{"compound": "Cs2BO2(OH)", "space_group": "Pnma, orthorhombic", "method": "DFT-r2SCAN", "E_hull [meV atom⁻¹]": 0.0, "cohesion energy [eV atom⁻¹]": 4.63, "density [g/cm^3]": 4.13}
{"compound": "francium americium tungsten oxide (FrAmW2O8)", "space_group": "P-1, triclinic", "method": "r2SCAN+U", "E_hull [meV atom⁻¹]": 15, "density [g/cm^3]": 9.14}
{"compound": "TlPaTeO6", "space_group": "P-31c, trigonal", "method": "DFT-r2SCAN", "E_hull [meV atom⁻¹]": 110, "cohesion energy [eV atom⁻¹]": 5.09, "density [g/cm^3]": 6.65, "spin-orbit-corrected formation energy per atom [eV atom⁻¹]": -1.991}
{"compound": "Lu(BH4)3", "space_group": "Fm-3c, cubic", "method": "DFT-r2SCAN", "E_hull [meV atom⁻¹]": 0.0, "cohesion energy [eV atom⁻¹]": 3.50, "density [g/cm^3]": 2.34}
{"compound": "calcium cerium neptunium nitride (Ca3CeNp2N6)", "space_group": "C2/m, monoclinic", "method": "DFT-r2SCAN", "E_hull [meV atom⁻¹]": 7, "cohesion energy [eV atom⁻¹]": 5.49, "density [g/cm^3]": 7.34, "spin-orbit-corrected formation energy per atom [eV atom⁻¹]": -1.525}
{"compound": "Tl5CmS4", "space_group": "C2/m", "method": "r2SCAN+rVV10", "E_hull [meV atom⁻¹]": 17, "cohesion energy [eV atom⁻¹]": 3.70, "density [g/cm^3]": 8.10, "total magnetic moment [μB per formula unit]": 0.00, "spin-orbit-corrected formation energy per atom [eV atom⁻¹]": -0.819}
{"compound": "Sr11LaFe6Mo6O36", "space_group": "P1, triclinic", "method": "r2SCAN+U", "E_hull [meV atom⁻¹]": 5, "density [g/cm^3]": 5.78}
{"compound": "TlHSeO4", "space_group": "P21/m, monoclinic", "method": "DFT-r2SCAN", "E_hull [meV atom⁻¹]": 27, "cohesion energy [eV atom⁻¹]": 3.46, "density [g/cm^3]": 5.37, "spin-orbit-corrected formation energy per atom [eV atom⁻¹]": -0.811}